Computed values

We ran r2SCAN+rVV10 on Sn3Te4 in R-3m, No. 166 and found that its cell volume V (hexagonal axes, 21 atoms) is 690.7 Å³ and its volume per atom is 32.89 Å³.

When Cd2V2O7 in C2/m, No. 12 is calculated with CHGNet 0.3.0 (machine-learned potential), the unit cell volume (22 atoms) is 327.8 Å³.

We ran PBE on Ta2Co in I4/mcm, No. 140 and found that its unit-cell volume (Z = 4) is 187.0 Å³ and its volume per atom is 15.58 Å³.

When chalcopyrite CuGaTe2 in I-42d is calculated with HSEsol, the conventional cell volume is 426.6 Å³, the number of atoms in the cell is 16 and the volume per atom is 26.66 Å³.

When Sr2Zn4GeSi3 in P-4m2 is calculated with PBEsol, the unit cell volume is 189.4 Å³ and the number of formula units Z is 1.

We ran HISS+SOC on LiGaS2 in I-42d, No. 122 and found that its conventional cell volume is 315.4 Å³ and its number of formula units Z is 4.

When Cu3(PO4)2 in P-1 is calculated with r2SCAN+rVV10, the unit cell volume is 139.2 Å³, the number of atoms in the cell is 13 and the volume per atom is 10.71 Å³.

We ran r2SCAN+rVV10 on RbAuTe in P6_3/mmc, No. 194 and found that its cell volume V (Z = 2) is 197.6 Å³.

We ran LDA on Ba2RuNbO6 in P4/mmm and found that its unit cell volume (10 atoms) is 127.5 Å³.

When SrCu2Sb2 in P-3m1, No. 164 is calculated with PBE, the unit-cell volume (Z = 1) is 126.0 Å³.

We ran r2SCAN on In3AlSbP3 in Pmm2, No. 25 and found that its cell volume V is 211.9 Å³ and its number of formula units Z is 1.

When Ta3Mo3N4 in P4mm, No. 99 is calculated with r2SCAN+rVV10, the cell volume is 115.0 Å³ and the number of atoms in the cell is 10.

We ran r2SCAN on LaCoSi3 in I4mm and found that its volume of the conventional unit cell is 167.4 Å³ and its number of atoms in the cell is 10.

We ran LAK on SnVGe2 in P-4m2, No. 115 and found that its unit cell volume is 111.5 Å³ and its number of atoms in the cell is 4.

When Heusler Co2TiAl is calculated with r2SCAN+D4, the unit-cell volume is 195.5 Å³ and the number of formula units Z is 4.

We ran HSE06 on CaYSn2 in P4/mmm, No. 123 and found that its cell volume V (Z = 1) is 109.4 Å³.

We ran LDA on Ti2CGe MAX phase and found that its unit cell volume (8 atoms) is 101.4 Å³ and its volume per atom is 12.67 Å³.

When Si(OH)2F2 in Pbca, No. 61 is calculated with r2SCAN+rVV10, the unit-cell volume is 209.2 Å³, the number of formula units Z is 4 and the volume per atom is 7.470 Å³.

We ran PBE on KMgAlF6 in Imma, No. 74 and found that its cell volume V is 513.0 Å³ and its number of formula units Z is 4.

When Sc5PtSb3 in P63/mcm is calculated with MACE-MPA-0 (machine-learned potential), the volume of the conventional unit cell is 391.4 Å³, the number of formula units Z is 2 and the volume per atom is 21.75 Å³.

We ran rev-vdW-DF2 on Li2HfCl6 in R-3, No. 148 and found that its volume of the unit cell (hexagonal axes, 27 atoms) is 598.5 Å³.

We ran MACE-MPA-0 (machine-learned potential) on W2CSi in Pmm2, No. 25 and found that its cell volume is 53.06 Å³ and its number of atoms in the cell is 4.

When In2B2P3Sb in R3m, No. 160 is calculated with r2SCAN, the volume of the unit cell (hexagonal axes) is 484.2 Å³ and the number of formula units Z is 3.

When Na2SnTeO6 in R3, No. 146 is calculated with r2SCAN, the cell volume V (hexagonal axes, 30 atoms) is 390.3 Å³ and the volume per atom is 13.01 Å³.